Calculated properties

formula  space group  case  theory  remark  result  lab value
trigonal GeSb4Te7  -  hole-type charge carriers  HSE06+SOC  -  Seebeck coefficient at 300 K (doping 1e+18 per cm³) 194 μV/K; Seebeck coefficient at 300 K (doping 1e+19 per cm³) 104 μV/K; Seebeck coefficient at 300 K (doping 1e+20 per cm³) 102 μV/K  -
TlAg3S2  Pbcn, orthorhombic  -  r2SCAN  -  electron density of states mass 0.34 m_e; effective density of conduction states at 300 K 5e+18 per cm³; distance to the next conduction band 0.46 eV; hole mass 0.88 m_e; hole density of states mass 1.6 m_e; effective density of valence states at 300 K 5.2e+19 per cm³  -
MnTa2O6  P42/mnm, tetragonal  -  r2SCAN+U shifted to the HSE06 gap  -  onset of direct absorption at 1 per μm 3.46 eV; calculated onset above band gap 0.24 eV; onset of direct absorption at 10 per μm 3.83 eV; direct absorption at 589 nm 0.00 per μm; efficiency of an ideal solar cell 0.5 μm thick by direct absorption 1.4 %  -
orthorhombic InS(100)/cubic SrTiO3(110)  -  -  r2SCAN+rVV10 with HSE06 band edges  -  valence offset (film less substrate) 0.923 eV; conduction offset (film less substrate) -0.525 eV  -
LaY2S4  Cmcm  -  r2SCAN  -  colour CIELAB (L*) 41; colour CIELAB (a*) -1; colour CIELAB (b*) -9; colour CIELAB (C*) 9  -
Hf2ZnIn  P4/mmm, tetragonal  -  r2SCAN  -  unscreened plasma energy of free electrons 4.55 eV; least unscreened plasma energy over polarisations 3.38 eV; lowest plasmon 14.10 eV; sunlight absorbed by an opaque piece 44 %; daylight through a 10 nm film 31 %; width of hyperbolic range 0.00 eV  -
diamond cubic Si  Fd-3m, cubic  H–Ge defect pair (H(i)–Ge(Si))  HSE06  shallow levels aren't counted  highest stable charge 1 e; lowest stable charge -1 e  -
Y2Pt4ZnSn3  P-4m2, tetragonal  -  r2SCAN  -  interband ε2 (0.5 eV) 85; interband ε2 (0.75 eV) 39; interband ε2 (1 eV) 30; interband ε2 (1.25 eV) 21; interband ε2 (1.5 eV) 17; interband ε2 (2 eV) 10  -
USbTe(100)  P4/nmm, tetragonal  slab thickness = 10.6 Å  LDA  doubtful: it includes the strain energy of another functional's geometry  surface energy 1.1 J/m2  -
FeTiO3F  P41, tetragonal  -  r2SCAN+U  -  density 4.37 g/cm³; energy above competing phases 20 meV/atom  FeTiO3F (rutile, P42/mnm): density 4.39 g/cm³ (X-ray density, X-ray cell)
Pb4CdSe2Te3  R3m, rhombohedral  -  HSE06  -  calculated band gap 0.8 eV  -
amorphous aluminum-nitrogen-oxygen (42.9 at.% Al, 14.3 at.% N and 42.9 at.% O)  -  C substitutional on N (C(N))  HSE06  this method missed its lab check in oxides; a learned potential made the glass; often inside a band  standard deviation over sites of the vertical level above valence band (charge +1 to +2) 0.33 eV  -
Zn2SnTa2O8  C2/c, monoclinic  -  r2SCAN  -  electron mass (at 5° from a) 4.4 m_e; electron mass (along b) 4.5 m_e; electron mass (at 5° from the normal to the ab plane) 7.3 m_e  -
Au6BSn2  Fm-3m  -  PBEsol  -  lowest optical phonon at the zone centre (negative if imaginary) 30.16 cm⁻¹  -
CuTa2F12  P-1, triclinic  -  r2SCAN+rVV10  without LO-TO splitting  highest zone-center phonon 738 cm-1  -
Pt2AgGe4  C2/m, monoclinic  -  r2SCAN  -  absorption of a small sphere in water (400 to 700 nm) 16 μm²/μm³; absorption of a small sphere in water (700 to 1350 nm) 4.0 μm²/μm³  -
CoCl2·2H2O  C2/m, monoclinic  -  GW (G₀W₀@r2SCAN)  -  calculated least direct gap 4.47 eV; calculated band gap with spin-orbit coupling 4.37 eV; quasiparticle weight at valence top 0.70; quasiparticle weight at conduction bottom 0.69  -
C16H16CdO10S  C2, monoclinic  negative charge carriers (e⁻)  HSE06+SOC  The electrons are so heavy that they may hop rather than move in bands, which the calculation assumes  highest power factor over relaxation time (300 K) 3.5 ×10¹⁰ W/(m K² s); highest power factor over relaxation time (600 K) 2.6 ×10¹⁰ W/(m K² s); highest power factor over relaxation time (900 K) 2.1 ×10¹⁰ W/(m K² s)  -
juangodoyite Na2Cu(CO3)2  -  -  r2SCAN+U  -  quadrupole coupling size (Cu) 45.8 MHz; highest NQR line (Cu) 23.0 MHz; field gradient Vzz (C) 3.07 ×10²¹ V/m²; field gradient's asymmetry (C) 0.28  -
Cs3Sr2Br7  I4/mmm, tetragonal  -  r2SCAN+rVV10  -  electron density of states mass 0.39 m_e; effective density of conduction states at 300 K 6e+18 per cm³; distance to the next conduction band 0.46 eV; hole mass 4.8 m_e; hole density of states mass 6.0 m_e; effective density of valence states at 300 K 3.7e+20 per cm³  -
Y2Se3  C2/m, monoclinic  -  r2SCAN+rVV10  -  formation energy -2.2 eV/atom  -
Zr8MnGa2  Immm  -  r2SCAN  -  plasma frequency 1.96 eV; rms Fermi velocity 2.13 ×10⁵ m/s; resistivity times mean free path 29.9 ×10⁻¹⁶ Ω m²; lowest plasma frequency 1.67 eV; highest plasma frequency 2.19 eV; resistivity times mean free path along best axis 27.0 ×10⁻¹⁶ Ω m²  -
As2OS2  P1, triclinic  neutral As vacancy (V(As)) (site 4 of 4), supercell of 30 atoms  r2SCAN+D3(BJ)  -  net spin moment of the cell 1 μB; largest spin moment on one atom 0.134 μB  -
MgPd4Bi  C2/m, monoclinic  -  r2SCAN  -  mean Bader basin volume (Mg) 5.5 Å³; mean Bader basin volume (Pd) 18.7 Å³; mean Bader basin volume (Bi) 20.7 Å³  -
ZrPt2Zn3  P6/mmm  -  r2SCAN  -  plasma frequency 4.84 eV; rms Fermi velocity 4.97 ×10⁵ m/s; resistivity times mean free path 12.5 ×10⁻¹⁶ Ω m²; lowest plasma frequency 3.39 eV; highest plasma frequency 6.87 eV; resistivity times mean free path along best axis 6.97 ×10⁻¹⁶ Ω m²  -
Cs2AuH2(101)  P21/m, monoclinic  -  r2SCAN+rVV10  -  surface energy 0.2 J/m2  -
Na2Pd3O4  Immm, orthorhombic  -  r2SCAN  -  mean phonon frequency (Na) 209 cm-1; mean phonon frequency (Pd) 198 cm-1; mean phonon frequency (O) 452 cm-1  -
BaMgAl2Si  Imm2, orthorhombic  -  r2SCAN  -  bulk modulus 53 GPa  -
ZnInBiTe  R3m, rhombohedral  -  PET-OMAD-S (machine-learned potential)  without LO-TO splitting  highest zone-center phonon 164 cm-1  -
NaAtBr2  R-3m  -  r2SCAN shifted to the HSE06 gap+SOC  -  refractive index at 589 nm (across c) 1.77; refractive index at 589 nm (along c) 2.63  -
wolframite-type GaNbO4  -  absolute temperature 600 K  r2SCAN  -  frequency below which heat is carried in 100 nm grains (50%) 105 cm-1; frequency below which heat is carried in 100 nm grains (90%) 369 cm-1  -
TiNbNiSi3  Amm2, orthorhombic  -  MACE-MPA-0 (machine-learned potential)  -  shear modulus (Hill average) 69.33 GPa; Young's modulus (Hill average) 181.9 GPa; Poisson's ratio (Hill average) 0.312; longitudinal speed of sound in a polycrystal 6.777 km/s; transverse speed of sound in a polycrystal 3.543 km/s; elastic Debye temperature 487.1 K  -